[r²SCAN+rVV10] rhombohedral Sc₇CoCl₁₂ (R-3): magnetic moment = 0.00 μB/formula unit
[r²SCAN] Ca3ZnGe3 (C2/m): total magnetic moment = 0.00 μB per formula unit
[PBE] orthorhombic CoRh₂Si₄ (Pnma): magnetic moment = 0.00 μB/formula unit
[r²SCAN] monoclinic Hf₃₁CrN₁₆ (Pm): total spin moment = 0.00 μB per formula unit
[HSE06+D3] Y3MgNi2Bi4 (R3m): total magnetic moment = 0.00 μB/formula unit
[PBE+U] monoclinic CoBa₂B₂O₆ (C2/m): magnetic moment = 0.00 μB per formula unit
[r²SCAN] tetragonal CoFeCaGe₂ (I-4m2): magnetic moment = 0.00 μB/formula unit
[optB86b-vdW] crednerite MnCuO₂ (remark: in its own antiferromagnetic order): total spin moment = 0.00 μB per formula unit
[r²SCAN+rVV10] HgTe6 (C2/c): magnetic moment = 0.00 μB/formula unit
[r²SCAN+rVV10] monoclinic TaZrTe₄ (Cm) (remark: the magnetic order is undecided): total spin moment = 1.03 μB per formula unit
[HSE06] orthorhombic AlCo₃Mn₂ (Cmmm): total spin moment per formula unit = 12.50 μB
[r²SCAN] zb-MnAs: magnetic moment = 4.0 μB/formula unit
[r²SCAN] tetragonal Ir₈MnTi (P4/m) (remark: another spin order may be lower): magnetic moment = 3.45 μB per formula unit
[r²SCAN] monoclinic Sr₃BaGe₂ (P2₁/m): total spin moment = 0.00 μB per formula unit
[r²SCAN] rhombohedral Bi₃Pd (R-3m): total spin moment per formula unit = 0.00 μB
[r²SCAN] LaAuGe (P213): magnetic moment = 0.00 μB/formula unit
[r²SCAN] hexagonal Zr₂Mg₃S₅ (P6₃/mmc): total magnetic moment = 0.00 μB per formula unit
[r²SCAN] LiPd6Pb (P63/mmc): magnetic moment = 0.00 μB per formula unit
[r²SCAN+rVV10] Li2CN2 (I4/mmm): total spin moment = 0.00 μB per formula unit
[r²SCAN] monoclinic Ti₂CoS₄ (C2/m): total spin moment per formula unit = 0.00 μB
[r²SCAN+rVV10] β-Mo₂HfO₈: net magnetic moment = 0.00 μB/formula unit
[HSE06] AlN (F-43m): total spin moment = 0.00 μB per formula unit
[r²SCAN+U+rVV10] NaSrFe2Cl8 (C2/m): total magnetic moment = 9.0 μB per formula unit
[r²SCAN] AuHf15O32 (P1): total spin moment = 0.00 μB per formula unit